First-principles data

At the DFT-r2SCAN level, a F–Al defect pair (FO–AlSi) in HfSiO4 (hafnium silicate) (I4_1/amd, tetragonal) shows a lowest total energy found for defects 3.3 Å apart minus that of the nearest pair in the 0 charge state of 0.80 eV, a lowest total energy found for defects 3.53 Å apart minus that of the nearest pair in the 0 charge state of 0.81 eV, a lowest total energy found for defects 3.99 Å apart minus that of the nearest pair in the 0 charge state of 0.64 eV and a lowest total energy found for defects 4.34 Å apart minus that of the nearest pair in the 0 charge state of 0.84 eV.
At the DFT-r2SCAN level, an O–In defect pair (OAs–InGa) in zinc-blende gallium arsenide shows a lowest total energy found for defects 4.7 Å apart minus that of the nearest pair in the +1 charge state of 0.34 eV.
At the DFT-r2SCAN level, C on Ga's site next to Zn on Ga's site in wurtzite GaN (P63mc) shows a lowest total energy found for defects 4.5 Å apart minus that of the nearest pair in the 0 charge state of 0.33 eV.
According to DFT-r2SCAN, a Li–Al defect pair (LiZn–AlZn) in wurtzite zinc oxide (P6_3mc, hexagonal) has a lowest total energy found for defects 4.56 Å apart minus that of the nearest pair in the 0 charge state of 0.17 eV.
According to DFT-r2SCAN, a S–In defect pair (SGe–InGe) in diamond-cubic germanium (Fd-3m, cubic) has a lowest total energy found for defects 4.01 Å apart minus that of the nearest pair in the +1 charge state of 0.82 eV, a lowest total energy found for defects 4.71 Å apart minus that of the nearest pair in the +1 charge state of 0.94 eV and a lowest total energy found for defects 5.68 Å apart minus that of the nearest pair in the +1 charge state of 0.97 eV.
At the DFT-r2SCAN level, an In–Cl defect pair (InGa–ClO) in beta-gallium oxide shows a lowest total energy found for defects 3.53 Å apart minus that of the nearest pair in the +1 charge state of -0.20 eV, a lowest total energy found for defects 3.65 Å apart minus that of the nearest pair in the +1 charge state of -0.23 eV and a lowest total energy found for defects 4.4 Å apart minus that of the nearest pair in the +1 charge state of 0.00 eV.
According to DFT-r2SCAN, a Ti–B defect pair (TiSi–BSi) in beta-silicon nitride has a lowest total energy found for defects 3.89 Å apart minus that of the nearest pair in the -1 charge state of 0.18 eV.
At the DFT-r2SCAN level, a vacancy–Mg defect pair (VN–MgB) in BN (boron nitride) (F-43m, cubic) shows a lowest total energy found for defects 2.99 Å apart minus that of the nearest pair in the +2 charge state of 1.96 eV.